First-principles data

| Formula | Symmetry | Theory | Remark | Result |
|---|---|---|---|---|
| Cu$_2$MgS$_2$Se$_2$Si | Fmm2 | DFT (r2SCAN) | signs depend on the cell's orientation | ions' part of the Pockels coefficient (r51) 0.61 pm/V; ions' part of the Pockels coefficient (r42) -0.24 pm/V; ions' part of the Pockels coefficient (r33) 0.20 pm/V; ions' part of the Pockels coefficient (r23) 0.13 pm/V; ions' part of the Pockels coefficient (r13) 0.07 pm/V |
| Ir$_4$PdTa$_5$ | P4/mmm | DFT (r2SCAN) | - | formation energy -0.58 eV per atom |
| B$_8$Nb$_7$Ru$_6$ | P6/m | DFT (r2SCAN) | - | interband ε2 (3 eV) 24; interband ε2 (5 eV) 14 |
| ordered BaSi$_{0.75}$Ge$_{2.25}$ | Cm | hybrid DFT (HSE06) | doubtful: it includes the strain energy of another functional's geometry | formation energy -0.24 eV per atom |
| Ca$_5$Sn$_2$Te$_2$ | Cmce | r²SCAN+rVV10 | - | electron mass (along c) 0.55 m_e; electron mass (along b) 0.65 m_e; electron mass (along a) 9.7 m_e |
| N$_2$OSrW | Pca2$_1$ | DFT (r2SCAN) | - | largest Pockels coefficient 11.7 pm/V; largest n3r 213 pm/V; largest n3r over the permittivity along the field 7.79 pm/V |
| NbO$_6$SnTa | Cm | BLYP | - | calculated band gap 2.24 eV |
| AlClS | P2$_1$/m | r²SCAN+D3(BJ) | - | lowest optical phonon at the zone centre (negative if imaginary) 80.08 cm⁻¹ |